Simulation summary

Ta$_{8}$Mo$_{4}$AsSe$_{23}$ in No. 1 by r2SCAN+rVV10 => mass per unit volume 7.97 g/cc, decomposition energy ΔE$_{d}$ (compound minus competing phases) 27 meV/atom, E$_{coh}$ per atom 5.17 eV/atom, DOS at the Fermi level 0.24 per eV per atom
La2N2Se in C2/c, holes by r2SCAN + spin-orbit coupling (remark: The undoped crystal's own electrons and holes change the coefficient by 10 μV/K or more up to 10¹⁹ per cm³ at 900 K, and the second set's often at heavier doping and lower temperature too. Those values hang on the gap, and on giving electrons and holes the same relaxation time. r2SCAN usually makes a gap too narrow. HSE06 gives these bands a gap of 1.28 eV) => Seebeck coefficient at 600 K and a carrier concentration of 1e+18 cm⁻³ 692 uV/K, Seebeck coefficient at 600 K and a carrier concentration of 1e+19 cm⁻³ 496 uV/K, Seebeck coefficient at 600 K and a carrier concentration of 1e+20 cm⁻³ 300 uV/K, Seebeck coefficient at 600 K and a carrier concentration of 1e+21 cm⁻³ 119 uV/K
Aea2 Si2CN4(100) on F-43m InAs(110) by r2SCAN+rVV10 with HSE06 band edges => valence band lineup (Si$_{2}$CN$_{4}$ measured from InAs) -1.70 eV, conduction band lineup (Si$_{2}$CN$_{4}$ measured from InAs) 3.78 eV
InWN$_{3}$ in No. 26, (001) plane strained biaxially by +2% by r2SCANh => calculated band gap 1.87 eV
CsO$_{3}$ in No. 4 by r²SCAN (remark: doubtful: differences from other cells or methods may come from unequal k-meshes, smearings or other settings) => frequency of the lowest Γ-point optical mode (negative values denote imaginary frequencies) 30.43 1/cm
Na$_{3}$TaS$_{4}$ in No. 121 by r²SCAN => m$_{h}$* (harmonic average over directions) 3.631 m0
LaMg$_{2}$InSn in No. 63 by r²SCAN => tin electric field gradient (V$_{zz}$) 17.9 ×10²¹ V/m², Sn quadrupolar asymmetry parameter η$_{Q}$ 0.40
Sc$_{4}$S$_{3}$O$_{3}$ in No. 5 by BLYP => effective mass of electrons 0.70 m0
Cu4W3MoO16 in P1 by r2SCAN+U => calculated band-gap energy (incl. SOC) 1.93 eV
NiCoTe$_{2}$ in No. 115 by r²SCAN (remark: With all its spins parallel, the crystal lies 38 meV per spin above this order in r2SCAN+rVV10, which is far less than in the model. So its spins don't follow the model, and none of these values can be relied on) => antiferromagnetic transition temperature 459 K, T$_{ord}$ (mean field) 584 K, bandwidth of spin-wave excitations 213 meV
C$_{24}$H$_{12}$F$_{8}$I$_{2}$N$_{6}$O$_{2}$ in No. 2 by r2SCAN+rVV10 => number of electrons in occupied 2p states per C atom 2.5, VBM-referenced center of mass of the occupied C 2p partial DOS -5.47 eV, number of electrons in occupied 1s states per H atom 0.6, VBM-referenced center of mass of the occupied H 1s partial DOS -6.31 eV, number of electrons in occupied 2p states per O atom 4.5, VBM-referenced center of mass of the occupied O 2p partial DOS -4.74 eV
PtNi$_{3}$Ge$_{2}$ in No. 99 by rev-vdW-DF2 => DOS near E$_{F}$ (about ±0.4 eV) 0.285 states/eV per atom
NaCdAsO$_{4}$ in No. 62 by r²SCAN => stiffness matrix element C$_{44}$ 31.2 GPa, stiffness matrix element C$_{55}$ 40.6 GPa, stiffness matrix element C$_{66}$ 31.8 GPa
MnTlCsBr4 in #11 by r2SCAN+U+rVV10 => ΔE$_{hull}$ 45 meV/atom, mass per unit volume 4.85 g/cc, formation energy with SOC -1.373 eV/atom
ZrFeRhSi$_{2}$ in No. 119 by r²SCAN => E$_{f}$ -0.76 eV/atom
CaCoOsO$_{6}$ in No. 149 by r2SCAN+U => atomic volume 12.0 Å³ per atom
Sn$_{2}$HgO$_{2}$Cl$_{2}$ in No. 12 by HSE06 => calculated band gap 2.77 eV
VBaCsO4 in #62 by r2SCAN shifted to the HSE06 gap => lowest photon energy with direct absorption coefficient α$_{dir}$ ≥ 1 μm⁻¹ 5.66 eV, calculated absorption onset energy minus bandgap 0.01 eV, lowest photon energy with direct absorption coefficient α$_{dir}$ ≥ 10 μm⁻¹ 5.74 eV, direct absorption coefficient at 589 nm 0.00 per μm, ideal solar cell efficiency for a 0.5 μm thick absorber with direct absorption only 0.0 %
YPd$_{3}$ (111) deposited on Mg$_{2}$Si (111) by r2SCAN+rVV10 => minimum interfacial distance 2.43 Å, interface dipole Δ 1.24 eV
TiPdCuAu in No. 119 by PBEsol (remark: without LO-TO splitting) => highest-frequency Γ mode without LO–TO splitting 228 1/cm
LiSn$_{2}$Te$_{3}$ in No. 164 by r2SCAN+rVV10, for the best-conducting or the mean polarisation => lowest plasmon energy ħω_p (highest-conductivity or averaged polarization) 0.85 eV
CsBi(SO4)2 in R-3 by r2SCAN shifted to the HSE06 gap => RI (long-wavelength limit) 1.70, high-frequency dielectric constant ε$_{∞}$ 2.89, refractive index at a wavelength of 589 nm 1.73, long-wavelength birefringence 0.012, birefringence value (Δn) at λ = 589 nm 0.013, Abbe no. 42
SmPtSn in P-62m by r²SCAN => Drude plasma frequency 2.68 eV, Fermi velocity v$_{F}$ (rms) 4.65 ×10⁵ m/s, resistivity–mean free path product (ρλ) 32.6 ×10⁻¹⁶ Ω m², ω$_{p}$,min 2.14 eV, Drude plasma energy (maximum over directions) 3.53 eV, electrical resistivity times electron mean free path (ρ·λ) for transport along the best axis 18.7 ×10⁻¹⁶ Ω m²
In$_{4}$Te$_{3}$ in No. 58 by HSE06 + spin-orbit coupling => Seebeck coefficient α at 300 K without doping -97 uV/K, Seebeck coefficient α at 600 K without doping -82 uV/K, Seebeck coefficient α at 900 K without doping -114 uV/K
Ba3Ga4O9 in P-1 by PBE0 => high-frequency dielectric constant ε$_{∞}$ 3.07, lowest Γ-point optical vibrational wavenumber 49 1/cm, highest Γ-point phonon frequency including LO–TO splitting 768 1/cm
diamond (C), complex formed by a substitutional Mg impurity and a substitutional As impurity by HSE06 (remark: shallow levels aren't counted) => upper limit of the stable charge-state range 1 e, lowest stable charge state -1 e
K$_{2}$Zn(NH$_{2}$)$_{4}$ in No. 14 by r²SCAN => hole effective mass m$_{h}$* at 5° from the (001) normal 6.4 m0, hole effective mass along [010] 29 m0, m$_{h}$* (5° from a) 30 m0
Pd$_{8}$AgSe$_{2}$ in No. 8 by r²SCAN => nearest-neighbour Pd–Se distance 2.49 Å, nearest-neighbour Pd–Ag distance 2.73 Å
KRhTe$_{2}$ in No. 166 by r2SCAN+rVV10 => basal-plane hole effective mass 1.2 m0, hole eff. mass (c direction) 2.6 m0
Cu$_{2}$PtF$_{6}$ in No. 15 by HSE06 => calculated minimum direct band gap 0.61 eV
Th$_{3}$Am$_{2}$O$_{9}$ in No. 119 by r²SCAN => Am local moment 5.32 μ_B
MnTiF$_{6}$ in No. 2, (010) plane strained biaxially by -1% by PBEsol => magnetization M 0.00 μ_B/atom